Simulation summary

When rhombohedral zinc gallium chromium sulfide Zn3GaCr8S16 [R3m, No. 160] is calculated with r2SCAN meta-GGA, the cell volume V (hexagonal axes) is 1501 Å³ and the number of atoms in the cell is 84.
When tetragonal strontium nickel palladium silicide SrNiPdSi2 [I-4m2, No. 119] is calculated with r2SCAN meta-GGA, the cell volume is 175.8 Å³ and the number of atoms in the cell is 10.
We ran r2SCAN meta-GGA on Mn2Co3Al [P-3m1] and found that its volume of the conventional unit cell is 68.22 Å³ and its number of formula units Z is 1.
When GaInPSb [Pmm2] is calculated with GGA-PBE, the volume of the conventional unit cell is 112.4 Å³, the number of atoms in the cell is 4 and the volume per atom is 28.11 Å³.
We ran vdW-DF2 on B2 ZrRu [Pm-3m] and found that its unit cell volume (2 atoms) is 37.28 Å³.
When hexagonal ThCoGa intermetallic [P-62m, No. 189] is calculated with r2SCAN meta-GGA, the cell volume V (Z = 3) is 166.8 Å³.
We ran GGA-PBE on orthorhombic NaBF4 and found that its cell volume is 308.6 Å³ and its number of atoms in the cell is 24.
We ran PET-OMat-S (machine-learned potential) on trigonal Zn4Be4S7Se [P3m1, No. 156] and found that its unit cell volume (16 atoms) is 283.6 Å³.